Calculated properties

formula  space group  system  functional  remark  result
V4O7F5  P1  -  r2SCAN+U  -  E_above_hull 7 meV atom⁻¹; volumetric mass density 3.50 g/cm^3
beta-AgVO3  Cm  interstitial H  r2SCAN with HSE06 band edges  -  emission FWHM at 300 K for hole capture in charge state 0 0.51 eV
AlLiFr2P2  Ibam  -  r2SCAN+rVV10 shifted to the HSE06 gap  -  index of refraction for a-polarized light (589 nm) 3.03; refractive index n_b at 589 nm 2.89; real part of the refractive index for E ∥ c at 589 nm 3.06
MnNaSi2O6 pyroxene  -  -  r2SCAN+U  -  net magnetic moment μ 0.4 μB/atom
a-ZrO2–crystalline NbTaC2 interface, with 7 interfacial O atoms per nm²  -  -  r2SCAN with HSE06 band edges  a learned potential made the glass; doubtful  E_F − E_v at the interface 3.875 eV
CoFe3Ta2  R-3m  -  DFT-r2SCAN  -  bulk elastic modulus 204 GPa
SnAlMg2  I4/mmm  -  DFT-HSE06  -  frequency of the lowest Γ-point optical mode (negative values denote imaginary frequencies) 130.3 cm-1
InAl6N7  R3m  -  PET-OMat-S+D3(BJ) (machine-learned potential)  -  bulk elastic modulus 185 GPa
ZnSnAs0.208Sb1.792  I-42d  disordered solid solution  r2SCAN+rVV10  -  average Zn–Sb nearest-neighbor distance 2.63 Å; average Zn–As nearest-neighbor distance 2.48 Å; average Sn–Sb nearest-neighbor distance 2.82 Å; average Sn–As nearest-neighbor distance 2.66 Å
AlIn2N3  Cmc2_1  -  DFT-r2SCAN  -  bulk elastic modulus 162 GPa
In3Ti4  -  (0001) slab, about 12 Å thick ({0001} on the underlying hexagonal axes), with Zn for the outermost In  DFT-PBEsol  -  work function Φ 4.1 eV
Cu4Ca2GeP3  P-4m2  -  DFT-r2SCAN  -  ε_1 at 633 nm 3.3; optical dielectric constant (imaginary part, 633 nm) 6.0
Sn2GaMg3  C2/c  -  DFT-r2SCAN  -  average atomic basin volume of magnesium from Bader analysis 7.7 Å^3; average atomic basin volume of gallium from Bader analysis 30.9 Å^3; average atomic basin volume of tin from Bader analysis 39.1 Å^3
AcCsSeS  R3m  -  r2SCAN+rVV10  -  E_above_hull 28 meV atom⁻¹; cohesive energy (E_coh) 4.72 eV/atom; volumetric mass density 5.37 g/cm^3; ΔE_f with SOC -2.118 eV/atom
B3N2P  I-4m2  at 12 GPa  DFT (LDA)  -  V/N 7 Å3/atom
NiReNaP2  I-4m2  -  DFT-HSE06  -  calculated band gap E_g 0.0 eV
Au5LaS4  P-1  -  DFT-r2SCAN  -  band center ε_3p − E_VBM of occupied S states -3.72 eV
TiCrPd6  P4/mmm  -  DFT-r2SCAN  -  largest on-site spin moment (sphere-integrated) 3.51 Bohr magnetons
TaRb3Po3Se  R3m  -  r2SCAN with spin–orbit coupling  -  hole-band spin splitting 0.00 meV; conduction-band spin splitting 1 meV; k-linear conduction-band spin-splitting coefficient 0.07 eV Å
Mo2Rh2Pt5  C2/m  -  DFT-HSE06  doubtful: it includes the strain energy of another functional's geometry  formation energy per atom -0.3 eV/atom
ZnBeSi2As4  I-4  -  DFT-r2SCAN  -  cell parameter a 5.464 Å; lattice constant c 10.81 Å; volumetric mass density 4.427 g/cm^3; average nearest-neighbour interatomic distance 2.319 Å
Zn2PN3  Cmc21  -1% biaxial strain in the (001) plane  DFT-HSE06  -  calculated direct gap E_g,dir 5.055 eV; strain energy per atom 2.737 meV atom⁻¹; avg. in-plane stress (+ = tension) -4.170 GPa
AlAgBa  P4/nmm  -  PBEsol+D3(BJ)  doubtful: it includes the strain energy of another functional's geometry  formation energy per atom -0.1 eV/atom
Hg2Ni2SF6  Fd-3m  -  r2SCAN+U  -  EFG V_zz (Ni) 0.094 ×10²¹ V/m²; magnitude of the Ni quadrupole coupling constant 0.367 MHz; highest Ni NQR frequency 0.193 MHz; EFG V_zz (S) 0.00 ×10²¹ V/m²; EFG V_zz (F) 6.67 ×10²¹ V/m²